First-principles data

Within r2SCAN with spin–orbit coupling, N2WZn [P63mc] (remark: The undoped crystal's own electrons and holes change the coefficient by 10 μV/K or more up to 10¹⁹ per cm³ at 300 K, up to 10²⁰ at 600 K and up to 10²⁰ at 900 K, and the second set's often at heavier doping and lower temperature too. Those values, of which some even have their sign reversed, hang on the overlap, and on giving electrons and holes the same relaxation time. r2SCAN can close a real gap. HSE06 gives these bands a gap of 0.35 eV) is found to have a Seebeck coefficient S of the undoped material at room temperature of -62 μV/K, a Seebeck coefficient S of the undoped material at 600 K of -80 μV/K and a Seebeck coefficient S of the undoped material at 900 K of -80 μV/K.